Q: What does r2SCAN give for GaBaTeO₆ [#163]?
A: The total magnetic moment per atom is 0.11 Bohr magnetons per atom.

Task: estimate the r2SCAN+SOC result for InNi₂U₂ [#127] (+2.4% equibiaxial strain in (001)).
Answer: density of states N(E) averaged over approximately E_F ± 0.2 eV 1.415 states/eV per atom, maximum local spin moment 1.855 Bohr magnetons and largest magnitude of the atomic orbital moment μ_L 1.194 Bohr magnetons

Q: What does r2SCAN give for LaCo3CuC [P6/mmm]?
A: The enthalpy of formation is -0.03 eV atom⁻¹.

Q: What does PBEsol give for TiHf₃N₃ [#160]?
A: The atomic volume is 12.4 A^3/atom.

Task: estimate the r2SCAN result for Rh₂CaGe₂ [#139].
Answer: orientation-averaged linear expansion coefficient α(300 K) 10.5 10⁻⁶/K, mean CLTE, 300 K to 1000 K 11.0 10⁻⁶/K, fully quasi-harmonic thermal expansion coefficient at 300 K 11.2 10⁻⁶/K, average Gruneisen parameter at 300 K 1.59, (∂P/∂T)_V at 300 K 3.5 MPa/K and zero-point volume expansion 0.42 % of volume

Q: What does HSE06 give for Sr2PdPtN2 [Pmmm]?
A: The calculated E_g^SOC is 0.00 eV.

Task: estimate the HSE06 result for Sn₂GeO₆ [#150].
Answer: calculated band gap 3.42 eV

Task: estimate the r2SCAN+rVV10 result for a Bi₂Au₂Ca₃(111) slab [#65] (terminated by Au over Ca).
Answer: work function 3.64 eV

Q: What does r2SCAN+rVV10 with HSE06 band edges give for Ac-site Tm in monoclinic Cs₂Ac₂ZrSe₆ [No. 12] (in the growth that favours it most)?
A: The defect formation energy E^f for a mid-gap Fermi level is 0.06 eV.

Q: What does r2SCAN shifted to the HSE06 gap+SOC give for BiYTl₂S₄ [#10]?
A: The calculated E_onset − E_g is 0.41 eV, the direct optical absorption onset E_onset at 10 μm⁻¹ is 2.02 eV, the α_dir(589 nm) is 13 per μm and the ideal PCE at 0.5 μm absorber thickness (direct transitions only) is 19.1 %.

Task: estimate the r2SCAN+rVV10 result for the hexagonal V₂AlC (101̄0)/zircon-type HfSiO₄ (100) interface.
Answer: shortest film–substrate distance 1.81 Å and interface dipole (ID) 0.48 eV

Q: What does SevenNet-l3i5 (machine-learned potential) give for Cu₂Pt₃ [#166]?
A: The enthalpy of formation is -0.13 eV atom⁻¹.